Simulation summary

Q: What does DFT-LDA give for MgCl2 (space group Pnnm)?
A: The conventional cell volume is 122.9 Å³, the number of formula units Z is 2 and the volume per atom is 20.49 Å³.

Q: What does r2SCAN meta-GGA give for CaMnO3 (space group R-3c)?
A: The volume of the conventional unit cell (hexagonal axes) is 307.5 Å³ and the number of atoms in the cell is 30.

Task: estimate the DFT-LDA result for D022-TiGa3.
Answer: cell volume V 117.6 Å³ and number of atoms in the cell 8

Q: What does DFT (PBEsol) give for Sn3Ge5Si6 (space group Cm)?
A: The cell volume V (Z = 2) is 657.6 Å³.

Q: What does HSEsol give for LiBaSb (space group P-6m2)?
A: The unit cell volume (Z = 3) is 278.4 Å³.

Task: estimate the optB86b-vdW result for TaNb3C3 (space group R3m).
Answer: unit cell volume (hexagonal axes, Z = 3) 259.8 Å³

Task: estimate the SevenNet-0 (machine-learned potential) result for AuAl3As2Se2 (space group P-4m2).
Answer: unit cell volume 194.4 Å³, number of formula units Z 1 and volume per atom 24.30 Å³

Task: estimate the DFT (PBEsol) result for NiAs-type MgTe.
Answer: unit cell volume 103.1 Å³ and number of formula units Z 2

Q: What does rev-vdW-DF2 give for AgGaSe2 (space group P-4m2)?
A: The conventional cell volume is 102.5 Å³ and the number of formula units Z is 1.

Task: estimate the r2SCAN meta-GGA result for Sc2CoIr5B2 (space group P4/mbm).
Answer: cell volume V 264.0 Å³ and number of formula units Z 2

Task: estimate the r²SCAN+rVV10 result for NaTlMgBr6 (space group P-31c).
Answer: unit cell volume (Z = 2) 527.9 Å³

Task: estimate the r2SCAN meta-GGA result for Ba3Mg7Ge4 (space group C2/m).
Answer: cell volume V 731.1 Å³, number of atoms in the cell 28 and volume per atom 26.11 Å³